DFT results

r2SCAN+rVV10 gives SnBa₅Cl₅ (C2/m, no. 12) a L* value of 49, a colour parameter a* of 0.00, a CIE 1976 b* coordinate of 7 and a colour coordinate C* (CIELAB) of 7. r2SCAN predicts that ZnAuCu₂Y₄ (R3̄m, no. 166) has a modulus of elasticity in shear of 35.7 GPa, an E-modulus of 92.8 GPa, a Poisson's ratio of 0.30, a D_calc of 7.08 g/cm3, a bulk modulus B of 76.8 GPa and a universal anisotropy of 0.04. r2SCAN predicts that La3Pd4Zn4 (C2/m) has a free-carrier plasma energy without interband screening of 3.86 eV, a smallest eigenvalue of the unscreened plasma frequency tensor of 3.28 eV, a lowest bulk plasmon energy of 11.11 eV, a −ε1/ε2 at 633 nm of 0.73, a solar absorptivity of the opaque material of 36 % and a visible light transmission (VLT) through a 10 nm film of 37 %. PBE0 gives the complex formed by carbon substituting for oxygen and titanium substituting for hafnium (C(O)–Ti(Hf)) in monoclinic HfO₂ (P2₁/c, no. 14) (remark: C_O–Ti_Hf(+6) may not be converged; the host may rearrange around C_O(+6); C_O(+6) may not be converged) an association energy for (C(O)-Ti(Hf))•••••• from C(O)•••••• + Ti(Hf)× (> 0 is attractive) of 0.86 eV. r2SCAN+rVV10 gives C₁₆H₂₀Cl₂CuN₄O₁₀ (P1̄, no. 2) an electron effective mass for density of states calculations of 11 mₑ, a conduction band effective density of states Nc at room temperature of 8.8e+20 per cm³, a gap to the next-higher conduction band in the same spin channel of 1.70 eV, an exchange splitting between the conduction band minima of the two spin channels of 1.69 eV, a hole effective mass mh* of 40 mₑ and a density-of-states mass md* for holes of 8.2 mₑ. PBEsol predicts that HfPbK₂Te₄ (P2/m, no. 10) (pressure: 2 GPa) has a lowest zone-center optical phonon frequency (negative if imaginary) of 33.97 cm^-1. r2SCAN gives the a-SiO₂/a-HfO₂ interface with La–Ta oxide interlayer (cation ratio 75:25) (remark: a learned potential made the glass) a ΔVT of -0.519 V, a thickness added by the inserted layer of 3.04 Å and a relative energy per cation (crystalline oxide = 0) of -0.442 eV. r2SCAN+U gives NiCuLa₄O₈ (C2/m, no. 12) a 5d orbital population per La atom (occupied states) of 1.2, a La 5d-band center vs. VBM (occupied states) of -3.22 eV, a 4f orbital population per La atom (occupied states) of 0.2, a La 4f-band center vs. VBM (occupied states) of -2.34 eV, a 3d orbital population per Cu atom (occupied states) of 9.2 and a Cu 3d-band center vs. VBM (occupied states) of -3.56 eV. r2SCAN predicts that Hf₂N (I4₁/amd, no. 141) has a formation energy per atom of -1.32 eV atom⁻¹. HSE06 predicts that the oxygen vacancy (V(O)) in TiMg₆O₈ (Fm3̄m, no. 225) (at (0.23, 0, 0) on a 24e lattice site) (remark: further charges may be stable) has a trap level Et − Ev (2+/1+) of 3.01 eV, a trap depth Ec − Et (2+/1+) of 2.46 eV, a trap level Et − Ev (1+/0) of 3.95 eV and a trap depth Ec − Et (1+/0) of 1.52 eV. r2SCAN gives Ag₂EuSiS₄ (I222, no. 23) an average QTAIM charge of Ag of 0.40 e, an average QTAIM charge of Eu of 1.55 e, an average QTAIM charge of Si of 2.69 e and an average QTAIM charge of S of -1.26 e. r2SCAN+rVV10 gives amorphous Ge-Ga-Te-Se (28 at.% Ga, 26 at.% Te and 17 at.% Se, balance Ge) (remark: a learned potential made the glass) a material density of 5.19 g/cm3. HSE06, on the structure from r2SCAN+rVV10 predicts that Hf₂Pb₃S₇ (Cmc2₁, no. 36) has an optical dielectric constant ε∞ calculated with HSE06 of 8.45. r2SCAN gives Pd₂Sr₃P₃ (Cmcm, no. 63) a volume-normalised absorption cross-section of a small spherical particle in water over 400–700 nm of 13 μm²/μm³ and a volume-normalised absorption cross-section of a small spherical particle in water over 700–1350 nm of 6.9 μm²/μm³. HSE06 + SOC gives Ta2NiS5 (Cmcm) a Sa (undoped, 300 K) of 76 μV/K, a Sa (undoped, 900 K) of -28 μV/K and a Seebeck coefficient Sb of the undoped material at room temperature of -170 μV/K. r2SCAN predicts that LaIrAuGe2 (P4/nmm) has a L* value of 73, a colour parameter a* of 4, a CIE 1976 b* coordinate of 5 and a colour coordinate C* (CIELAB) of 6.